Within r²SCAN+U, Co3MnO4 (space group Cmmm) is found to have a magnetic moment of 0.00 μB/formula unit.

Cs<sub>2</sub>TlBi (space group Fm-3m) was studied in r²SCAN+rVV10, where its total spin moment equals 0.00 μB/formula unit.

Within DFT-r2SCAN, HfFe<sub>4</sub>Si<sub>2</sub> (space group Pnnm) is found to have a magnetic moment per formula unit of 0.00 μB.

Na<sub>3</sub>LaO<sub>3</sub> (space group P-31m) was studied in DFT-r2SCAN, where its net magnetic moment equals 0.00 μB/formula unit.

Within HSEsol, Ag<sub>2</sub>PdO<sub>2</sub> (space group Immm) is found to have a magnetic moment of 0.00 μB per formula unit.

NaVCl<sub>3</sub> (space group Cmcm) was studied in r²SCAN+U+rVV10, where its magnetic moment per formula unit equals 0.00 μB.

Co<sub>14</sub>NiIr (space group P4/mmm) was studied in DFT-r2SCAN, where its magnetic moment equals 27.73 μB per formula unit.

Cs<sub>6</sub>Tl<sub>2</sub>Pb<sub>7</sub> (space group P1) was studied in DFT-r2SCAN, where its total magnetic moment per formula unit equals 0.00 μB.

Ba<sub>2</sub>PtNiSb<sub>2</sub> (space group P-6m2) was studied in DFT-PBEsol, where its magnetic moment equals 0.22 μB/formula unit.

Cs<sub>2</sub>LaBiSe<sub>4</sub> (space group R-3m) was studied in HSE06+D3, where its net moment equals 0.00 μB/formula unit.

Within DFT-PBE, TiZr<sub>2</sub>Ge (space group R-3m) (remark: not the ground state) is found to have a magnetic moment of 0.00 μB per formula unit.

Cs<sub>2</sub>SrSn<sub>4</sub> (space group C2/m) was studied in DFT-r2SCAN, where its net magnetic moment equals 0.00 μB/formula unit.

Within DFT-r2SCAN, NiCu<sub>7</sub> (space group Fm-3m) is found to have a magnetic moment per formula unit of 0.00 μB.

Within r²SCAN+D4, silicon tetrahydride (space group I-42m) is found to have a net moment per formula unit of 0.00 μB.

Within DFT-PBE, CoCu (space group Cmme) (remark: another spin order may be lower) is found to have a total spin moment of 1.71 μB per formula unit.

Within r²SCAN+rVV10, Ti2Au2Cd5 (space group I4/mmm) is found to have a magnetic moment of 0.00 μB per formula unit.

Within DFT-PBEsol, RbSi<sub>2</sub>P<sub>3</sub> (space group P-4m2) is found to have a total magnetic moment of 0.00 μB/formula unit.

Cs<sub>2</sub>NaRhI<sub>6</sub> (space group Fm-3m) was studied in r²SCAN+rVV10, where its magnetic moment equals 0.00 μB per formula unit.

Within DFT-r2SCAN, Pt<sub>2</sub>CuAl (space group I4/mmm) is found to have a net magnetic moment of 0.00 μB per formula unit.

CuRu<sub>3</sub>O<sub>12</sub> (space group R3c) was studied in r²SCAN+U (remark: the magnetic order is undecided), where its magnetic moment equals 1.00 μB per formula unit.

YThB<sub>4</sub>C<sub>2</sub> (space group Pmm2) was studied in DFT-PBEsol, where its magnetic moment equals 0.00 μB/formula unit.

Within DFT-r2SCAN, CaNi<sub>2</sub>Si<sub>3</sub> (space group C2/m) is found to have a total spin moment of 0.00 μB per formula unit.

BaSrZr<sub>2</sub>O<sub>6</sub> (space group I-42m) was studied in DFT-r2SCAN, where its net magnetic moment equals 0.00 μB/formula unit.

Within r²SCAN+U, V<sub>25</sub>O<sub>32</sub> (space group P1) is found to have a total magnetic moment per formula unit of 0.00 μ_B.

Within DFT-r2SCAN, LiMg4HgSi (space group P4/mmm) is found to have a net magnetic moment of 0.00 μB per formula unit.

Within DFT-r2SCAN, Cs<sub>2</sub>KHgInTeS<sub>3</sub> (space group P2<sub>1</sub>/c) is found to have a net magnetic moment of 0.00 μB per formula unit.

Within DFT-HSE06, Lu<sub>2</sub>TiO<sub>5</sub> (space group Cmcm) is found to have a net moment per formula unit of 0.00 μB.

hexagonal FeSe (space group P63/mmc) was studied in HSE03 (remark: other calculations of this phase find no net moment), where its magnetic moment equals 3.93 μB/formula unit.

Within DFT-r2SCAN, EuAl2Si2 (space group P-3m1) (remark: the magnetic order is undecided) is found to have a total spin moment of 6.92 μB per formula unit.

Within DFT-r2SCAN, UIr (space group Cmcm) is found to have a total magnetic moment per formula unit of 0.00 μ_B.

Within DFT-r2SCAN, CaIr<sub>3</sub> (space group P6<sub>3</sub>/mmc) is found to have a net magnetic moment of 0.00 μB per formula unit.

Mg<sub>2</sub>FeIrO<sub>6</sub> (space group P2<sub>1</sub>/c) was studied in PBE+U (remark: another spin order may be lower), where its magnetic moment per formula unit equals 3.0 μB.